DFT results

1. LaYbOs2Si2 in P4mm: r2SCAN Yb 4f electron count per atom (filled states) 13.7, barycentre of the filled part of the Yb 4f band referenced to the Fermi energy -0.37 eV, Os 5d electron count per atom (filled states) 7.2, barycentre of the filled part of the Os 5d band referenced to the Fermi energy -2.76 eV, Si 3p electron count per atom (filled states) 2.8, barycentre of the filled part of the Si 3p band referenced to the Fermi energy -3.59 eV
2. cubic Ga$_2$NiCo in Fm-3m: r2SCAN log-log slope of magnetic moment versus volume 1.06, bulk modulus 171 GPa
3. monoclinic Ir$_2$SrBa$_3$O$_9$ in C2/c, neutral Ir vacancy, Ir-rich: r2SCAN formation enthalpy 4.86 eV
4. tetragonal BeHgS$_2$ in I-42d, S self-interstitial, in the growth that favours it most: r2SCAN with HSE06 band edges defect formation energy of the -2 charge state for E$_F$ at the valence band edge 7.29 eV
5. monoclinic C$_7$H$_7$ClCuNO in P2$_1$/c: r2SCAN+rVV10 electron DOS mass m$_{de}$ 7.7 mₑ, effective density of states at the conduction band edge at 300 K 5.4e+20 cm⁻³, energy separation between the two lowest conduction bands 0.00 eV, hole mass 15 mₑ, m$_{dh}$* 13 mₑ, effective DOS N$_v$ (T = 300 K) 1.2e+21 cm⁻³
6. C4H6AgN3 in Pna21: r2SCAN+rVV10 electric field gradient V$_{zz}$ at Ag 23.4 ×10²¹ V/m², Ag quadrupolar asymmetry parameter η$_Q$ 0.81
7. tetragonal La$_4$PS$_3$ in I4/mmm: r2SCAN+rVV10 worst-axis ρ$_{0λ}$ 17.6 ×10⁻¹⁶ Ω m²
8. Y5Ta2O12 in C2/m, (11-2) surface, ending in O over TaO4, O and 2 Y: r2SCAN perpendicular relaxation of the outermost oxygen atoms away from the slab's central plane -0.09 Å
9. orthorhombic RuAsP in Pmn2$_1$: r2SCAN average energy of the polar longitudinal-optic modes 40 meV
10. cubic TiHfYKO$_6$ in F-43m: LDA (remark: doubtful) orientationally averaged effective hole mass (harmonic average) 1.159 mₑ
11. rhombohedral Al$_2$ZnCu in R-3m: r2SCAN L* (CIELAB colour) 90, CIE 1976 a* coordinate 2, yellowness (b*) 2, CIELAB chroma C* 3
12. orthorhombic GaY$_3$C in Imma: r2SCAN σ$_{abs}$/V for a small spherical nanoparticle in water at λ = 400–700 nm 13 μm²/μm³, σ$_{abs}$/V for a small spherical nanoparticle in water at λ = 700–1350 nm 4.2 μm²/μm³
13. orthorhombic Li$_4$SbS$_4$ in Cmcm: r2SCAN computed minimum direct band gap 0.65 eV, computed fundamental gap including spin–orbit effects 0.47 eV
14. Ca2GaNbO6 in I4/m: HSE06+BSE ground-state direct-exciton binding energy 0.931 eV, optical gap (lowest bright exciton) 4.733 eV, n(589 nm) with excitonic effects 2.204
15. orthorhombic Ga$_2$MgSiN$_4$ in Pmn2$_1$: r2SCAN density 4.69 g/cm³, signed distance to the hull of all other phases (positive above) 6 meV per atom, atomization energy per atom 4.91 eV per atom
16. BaRh2 in Fd-3m, (100) surface, ending in half a plane of Rh over Ba: r2SCAN perpendicular relaxation of the outermost rhodium atoms away from the slab's central plane -0.50 Å
17. tetragonal AgW in P4/nmm: MS1 volume per atom 16.5 Å³ per atom
18. rhombohedral Zn$_3$AgCa$_2$ in R-3m: MACE-MPA-0 (machine-learned potential) lowest Γ-point phonon frequency excluding acoustic modes (imaginary reported as negative) 78.31 cm⁻¹
19. SbSiTe3 in R-3, excess electron self-trapped as a small polaron: r2SCAN+rVV10 (remark: no self-trapped carrier was found) trapping energy E$_{trap}$ 0.00 eV
20. cubic NpN$_2$ in Fm-3m: r2SCAN magnetisation μ$_{0M}$ 0.33 T, Fermi-level spin polarization 100 %
21. Sc4Au5Al in P4/mmm: r2SCAN reflectivity for light of wavelength 450 nm 37 %, reflectivity for light of wavelength 550 nm 48 %, reflectivity for light of wavelength 633 nm 59 %, reflectivity for light of wavelength 650 nm 61 %
22. triclinic AsTe in P-1: r2SCAN+rVV10 σ$_{abs}$/V for a small spherical nanoparticle in water at λ = 400–700 nm 8.2 μm²/μm³, σ$_{abs}$/V for a small spherical nanoparticle in water at λ = 700–1350 nm 2.4 μm²/μm³
23. orthorhombic CaMn$_2$O$_{10}$P$_2$ in Fddd: r2SCAN+U heat of formation -2.35 eV per atom
24. Y2AgS in Cmcm: r2SCAN elastic shear modulus 31.7 GPa, Young's modulus E 84.4 GPa, ν 0.33, density 5.72 g/cm³, bulk modulus 82.4 GPa, universal anisotropy index A^U 1.7